Simulation summary

Q: What does optB86b-vdW give for Pd2NiSn [No. 123]?
A: The electronic density of states near the Fermi level (within about 0.2 eV) is 0.461 states/eV per atom and the mean magnitude of the group velocity on the Fermi surface is 1.714 10⁵ m/s.

Q: What does rVV10 give for Zr2S3Te [P3m1] (on the lattice of Pt2S3Te)?
A: The electronic density of states near the Fermi level (within about 0.2 eV) is 0.231 states/eV per atom.

Q: What does OFR2 give for In2B2N3As [No. 156]?
A: The electronic density of states near the Fermi level (within about 0.2 eV) is 0.199 states/eV per atom.

Task: estimate the r2SCAN+rVV10 result for PdNi2InSb [P3m1].
Answer: electronic density of states near the Fermi level (within about 0.2 eV) 0.508 states/eV per atom